DFT results

- monoclinic HfO2 in No. 14, hafnium-site silicon next to lithium in an interstitial position (Si_{Hf}–Li_{i}): PBE0 (remark: some electrons of Si_Hf(-2) may be the host's own) Eb ((Si_{Hf}-Li_{i})′ from Si_{Hf}′′ + Li_{i}^{•}, positive if bound) 1.67 eV
- tetragonal SnO, tin-site yttrium next to hydrogen in an interstitial position (Y_{Sn}–H_{i}): hybrid DFT (HSE06) Eb ((Y_{Sn}-H_{i})^{×} from Y_{Sn}^{•} + H_{i}^{•} + 2 e⁻, positive if bound) 1.54 eV
- α-quartz SiO2, silicon-site carbon next to lithium in an interstitial position (C_{Si}–Li_{i}): hybrid DFT (HSE06) (remark: C_Si–Li_i can rearrange into a lower defect; the host may rearrange around Li_i(-1)) Eb ((C_{Si}-Li_{i})′ from C_{Si}^{×} + Li_{i}′, positive if bound) 2.10 eV
- wurtzite AlN in No. 186, aluminum-site gallium next to aluminum-site zinc (GaAl–ZnAl): PBE0 Eb ((Ga_{Al}-Zn_{Al})^{•} from Ga_{Al}^{×} + Zn_{Al}^{•}, positive if bound) 0.02 eV, Eb ((Ga_{Al}-Zn_{Al})^{×} from Ga_{Al}^{×} + Zn_{Al}^{×}, positive if bound) 0.00 eV, Eb ((Ga_{Al}-Zn_{Al})′ from Ga_{Al}^{×} + Zn_{Al}′, positive if bound) -0.02 eV
- zinc-blende AlAs in F-43m, O on As's site next to a vacancy of As: DFT (r2SCAN) (remark: the host may rearrange around O_As–v_As(+1); O_As–v_As can rearrange into a lower defect) Eb ((O_{As}-Va_{As})^{•} from O_{As}^{•} + Va_{As}^{×}, positive if bound) 0.92 eV
- 4H-SiC in P63mc, B on Si's site next to Ge on Si's site: hybrid DFT (HSE06) Eb ((B_{Si}-Ge_{Si})^{×} from B_{Si}^{×} + Ge_{Si}^{×}, positive if bound) 0.07 eV, Eb ((B_{Si}-Ge_{Si})′ from B_{Si}′ + Ge_{Si}^{×}, positive if bound) 0.05 eV
- cubic CdTe, tellurium-site chlorine next to cadmium-site sodium (ClTe–NaCd): DFT (r2SCAN) Eb ((Cl_{Te}-Na_{Cd})^{×} from Cl_{Te}^{•} + Na_{Cd}′, positive if bound) 0.89 eV
- CuAu-I ordered InGaAs2, gallium-site beryllium next to a vacant arsenic site (BeGa–VAs), an ordered alloy: DFT (r2SCAN) Eb ((Be_{Ga}-Va_{As})^{×} from Be_{Ga}′ + Va_{As}^{•}, positive if bound) 0.60 eV
- zinc-blende InP in F-43m, Se on P's site next to Si on In's site: hybrid DFT (HSE06) Eb (Fermi energy at the valence band edge, positive if bound) -0.58 eV, Eb (Fermi energy at mid-gap, positive if bound) -0.58 eV, Eb (Fermi energy at the conduction band edge, positive if bound) -0.58 eV, Eb (neutral pair from neutral constituents, positive if bound) -0.58 eV
- rhombohedral perovskite LaAlO3, aluminum–oxygen divacancy (VAl–VO): hybrid DFT (HSE06) (remark: a level of v_Al–v_O may be missing) Eb (neutral pair from neutral constituents, positive if bound) 6.87 eV
- bixbyite In2O3 in No. 206, indium-site germanium next to indium-site magnesium (GeIn–MgIn): hybrid DFT (HSE06) (remark: the host may rearrange around Mg_In(+1)) Eb (Fermi level at the host's own trapped hole's level, positive if bound) -0.06 eV
- InGaZnO4 in P2/m, Al on Ga's site next to a vacancy of Ga, an ordered alloy: hybrid DFT (HSE06) (remark: Al_Ga–v_Ga can rearrange into a lower defect; v_Ga can rearrange into a lower defect) Eb (Fermi energy at the conduction band edge, positive if bound) 0.05 eV